Computed values

Task: estimate the PET-MAD-S 1.6 (machine-learned potential) result for C2Ge2PbSi3 (space group Cmm2, no. 35).
Answer: unit cell volume (16 atoms) 272.2 Å³

Task: estimate the SevenNet-0 (machine-learned potential) result for lanthanum hexaboride (LaB6) (space group Pm-3m, no. 221).
Answer: cell volume V (Z = 1) 71.77 Å³

Task: estimate the DFT-PBEsol result for HfLuNO2 (space group Imma, no. 74).
Answer: cell volume V 250.3 Å³, number of atoms in the cell 20 and volume per atom 12.52 Å³

Task: estimate the EAM (force field) result for MgPd5Ag4 intermetallic (space group P4/mmm, no. 123) (remark: doubtful: it relaxed to a cell whose proportions differ from the given one's by over 8%).
Answer: volume of the unit cell (10 atoms) 164.6 Å³

Q: What does r²SCAN+U+rVV10 give for SrMn3Br8 (strontium manganese bromide) (space group R-3m, no. 166)?
A: The volume of the conventional unit cell (hexagonal axes) is 1056 Å³, the number of formula units Z is 3 and the volume per atom is 29.34 Å³.

Task: estimate the DFT-r2SCAN result for PtBe intermetallic (space group Pm-3m, no. 221).
Answer: volume of the unit cell 22.66 Å³, number of formula units Z 1 and volume per atom 11.33 Å³

Q: What does r²SCAN+rVV10 give for barium hydroxide (Ba(OH)2) (space group Cm, no. 8)?
A: The conventional cell volume is 138.9 Å³ and the number of atoms in the cell is 10.

Task: estimate the DFT-PBEsol result for Na2Cu2SeTe (space group P-6m2).
Answer: unit cell volume 130.1 Å³, number of formula units Z 1 and volume per atom 21.68 Å³

Q: What does r²SCAN+rVV10 give for Ti2Ir2Co2ZnGa (space group P-4m2)?
A: The volume of the unit cell is 106.1 Å³ and the number of atoms in the cell is 8.

Task: estimate the vdW-DF-C09 result for La2AuZnSi2 (lanthanum gold zinc silicide) (space group P-6m2, no. 187).
Answer: unit cell volume 135.1 Å³ and number of atoms in the cell 6

Task: estimate the DFT-r2SCAN result for LaMg3Rh intermetallic (space group P2_1/m, no. 11).
Answer: unit cell volume (Z = 2) 233.3 Å³ and volume per atom 23.33 Å³

Task: estimate the DFT-PBE result for potassium iodide (KI) (space group Fm-3m, no. 225).
Answer: unit cell volume 370.5 Å³ and number of atoms in the cell 8

Task: estimate the DFT-r2SCAN result for Y6AgAuZn4 intermetallic (space group I4/mmm, no. 139).
Answer: unit-cell volume 548.0 Å³ and number of atoms in the cell 24

Task: estimate the AM05 result for Heusler Ag2InLi.
Answer: cell volume (Z = 4) 278.9 Å³ and volume per atom 17.43 Å³

Q: What does DFT-PBEsol give for zinc-blende ZnSe (space group F-43m)?
A: The cell volume (Z = 4) is 178.4 Å³.

Task: estimate the DFT-r2SCAN result for yttrium niobate (YNbO4) (space group P2_1, no. 4).
Answer: unit cell volume (Z = 2) 143.8 Å³ and volume per atom 11.99 Å³

Q: What does r²SCAN+SOC give for Pd3Cu2 intermetallic (space group R-3m, no. 166)?
A: The volume of the unit cell (hexagonal axes) is 205.3 Å³, the number of formula units Z is 3 and the volume per atom is 13.68 Å³.

Task: estimate the PET-MAD-S 1.6 (machine-learned potential) result for tetragonal GeS2 (space group I-42d).
Answer: volume of the unit cell 291.7 Å³ and number of atoms in the cell 12

Task: estimate the DFT-r2SCAN result for Rb3Li2AuF9 (rubidium lithium gold fluoride) (space group P-3m1, no. 164).
Answer: volume of the conventional unit cell 227.4 Å³, number of formula units Z 1 and volume per atom 15.16 Å³

Q: What does DFT (LDA) give for Ag2F6Te (space group R-3, no. 148) (remark: doubtful: it relaxed to a cell whose proportions differ from the given one's by over 8%)?
A: The volume of the conventional unit cell (hexagonal axes, Z = 3) is 367.4 Å³.

Task: estimate the DFT-r2SCAN result for BaAgO2 (space group P4/mmm).
Answer: unit cell volume 66.98 Å³ and number of formula units Z 1

Task: estimate the DFT-r2SCAN result for HfNiIrGa intermetallic (space group F-43m, no. 216).
Answer: volume of the conventional unit cell 237.9 Å³, number of formula units Z 4 and volume per atom 14.87 Å³

Task: estimate the r²SCAN+rVV10 result for Mg2HgZn2Se5 (magnesium mercury zinc selenide) (space group I-4m2, no. 119).
Answer: unit cell volume 501.6 Å³, number of formula units Z 2 and volume per atom 25.08 Å³

Task: estimate the r²SCAN0 result for Ca2Zr3O8 (space group C2/m).
Answer: volume of the conventional unit cell 368.2 Å³ and number of formula units Z 2

Task: estimate the rigid-ion Morse (force field) result for calcium magnesium oxide (CaMgO2) (space group Pmmn, no. 59).
Answer: unit-cell volume (8 atoms) 93.14 Å³

Q: What does PET-OMat-S (machine-learned potential) give for HfW intermetallic (space group Cmmm, no. 65)?
A: The cell volume V is 73.65 Å³, the number of atoms in the cell is 4 and the volume per atom is 18.41 Å³.

Task: estimate the r²SCAN+rVV10 result for Ag2BiIO6 (space group R-3, no. 148).
Answer: unit-cell volume (hexagonal axes) 402.0 Å³ and number of formula units Z 3

Q: What does EAM (force field) give for hcp gold?
A: The conventional cell volume is 33.94 Å³ and the number of atoms in the cell is 2.

Q: What does DFT-PBEsol give for strontium sulfite (SrSO3) (space group P2_1/m, no. 11)?
A: The cell volume V (10 atoms) is 139.0 Å³.

Q: What does DFT-r2SCAN give for YNiBeC (yttrium nickel beryllium carbide) (space group P4/nmm, no. 129)?
A: The conventional cell volume (8 atoms) is 105.0 Å³.

Task: estimate the DFT-PBEsol result for CN3Nb2Ti2 (space group C2/m, no. 12).
Answer: conventional cell volume (16 atoms) 161.4 Å³

Task: estimate the DFT-PBEsol result for Nb2CrZn (space group P4/mmm).
Answer: unit cell volume 60.18 Å³, number of atoms in the cell 4 and volume per atom 15.04 Å³